First-principles data

Crystal, Symmetry, Case, Theory, Remark, Result
monoclinic CuSe2O5, No. 15, -, r2SCAN+U+rVV10, -, shear modulus 19 GPa; Young's modulus 47 GPa
tetragonal U2SnN2, No. 139, -, r2SCAN, -, site moments (U) 1.36 μB; site moments (Sn) -0.19 μB; site moments (N) -0.12 μB
CaAg2TeS4, Imma, -, r2SCAN, -, "electrons per atom (filled shells, Ag 4d) 9.8; band centre from the Fermi level (filled shells, Ag 4d) -3.35 eV; electrons per atom (filled shells, Te 5s) 1.9; band centre from the Fermi level (filled shells, Te 5s) -11.88 eV; electrons per atom (filled shells, Te 5p) 3.1; electrons per atom (filled shells, S 3p) 4.9"
MgSO4·H2O, C2/c, Mg vacancy, r2SCAN with HSE06 band edges, -, unpaired electrons (charge +2) 0.00; unpaired electrons (charge +1) 1; unpaired electrons (charge 0) 0.00; unpaired electrons (charge -1) 1; unpaired electrons (charge -2) 0.00
orthorhombic Ba2SnSb2, No. 36, -, r2SCAN+rVV10, "may be too low, without LO-TO splitting", highest phonon frequency 166 cm-1
tetragonal CoPt8, No. 139, -, r2SCAN, -, log moment slope with log volume 0.85; hydrostatic bulk modulus 259 GPa
orthorhombic Ti4AgIn, No. 65, -, r2SCAN, -, mean Bader charge (Ag) -1.07 e; mean Bader charge (In) -0.56 e
orthorhombic ScPt2Si, No. 63, -, r2SCAN, -, mean Bader charge (Sc) 1.70 e; mean Bader charge (Pt) -1.28 e; mean Bader charge (Si) 0.86 e
Mn3HgS4, Pmm2, on the lattice of Cd3HgS4, PBEsol, -, net moment 1.9 μB/atom
Ni5CuGe3, P63/mcm, -, r2SCAN, -, "electrons per atom (filled shells, Ge 4p) 3.2; band centre from the Fermi level (filled shells, Ge 4p) -4.74 eV"
monoclinic Ag2ZrTe3, No. 12, -, HSE06, -, computed band gap 1.0 eV
monoclinic ZrTi2Ni2Pd2As4, No. 6, -, r2SCAN with spin–orbit coupling, "The undoped crystal's own electrons and holes change the coefficient by 10 μV/K or more up to 10²⁰ per cm³ at 300 K, up to 10²¹ at 600 K and up to 10²¹ at 900 K, and the second set's often at heavier doping and lower temperature too. Those values, of which some even have their sign reversed, hang on the overlap, and on giving electrons and holes the same relaxation time. r2SCAN can close a real gap. HSE06 gives these bands no gap", undoped Seebeck coefficient (300 K) -8 μV/K; undoped Seebeck coefficient (600 K) 1 μV/K; undoped Seebeck coefficient (900 K) 3 μV/K
Hg2Zn4S5Se, R3m, -, optB88-vdW, -, computed band gap 0.5 eV
cubic PtInSn, No. 216, (111) surface plane, r2SCAN, -, surface energy 0.8 J/m2
FeOF, P42/m, -, r2SCAN+U, -, rms displacement along one axis at 0 K (Fe) 0.039 Å; rms displacement along one axis at 0 K (O) 0.055 Å; rms displacement along one axis at 0 K (F) 0.059 Å
alpha-BaCu2S2, -, "S 2p core level, reference: 2H-TaS2, in space group 194", r2SCAN, -, binding energy from the valence band top 161.95 eV; binding energy shift 1.14 eV; initial state part of the shift 0.69 eV; screening part of the shift 0.45 eV
monoclinic CaLaF5, No. 15, -, r2SCAN, -, hydrostatic bulk modulus 53.4 GPa
ZrFe2Sn, Fm-3m, -, PET-OMat-S (machine-learned potential), without LO-TO splitting, top optical phonon 227 cm-1
Zr5Pb3Sb, P63/mcm, -, r2SCAN, -, unscreened plasma energy of free electrons 2.69 eV; least unscreened plasma energy over polarisations 2.05 eV; lowest plasmon 15.84 eV; sunlight absorbed by an opaque piece 48 %; daylight through a 10 nm film 29 %; width of hyperbolic range 0.00 eV
monoclinic Ba3CaAlO4(AsO4), No. 7, -, HSE06, -, computed band gap 4.9 eV
hexagonal Ta2BS, No. 194, -, r2SCAN, -, mean Bader basin volume (Ta) 12.7 Å³; mean Bader basin volume (B) 12.1 Å³; mean Bader basin volume (S) 18.7 Å³
monoclinic Na3CePr2S6, No. 12, -, r2SCAN+rVV10, -, mean electron mass 0.64 m_e
AlCrMoO6, P42nm, at 600 K, r2SCAN+U, -, median free path (heat carriers) 21 nm; median speed (heat carriers) 4.3 km/s; median lifetime (heat carriers) 3.8 ps
Ba4PbBi3O12, R-3, -, "r2SCAN+rVV10, from the optical spectrum", -, plasma energy of the free electrons 2.40 eV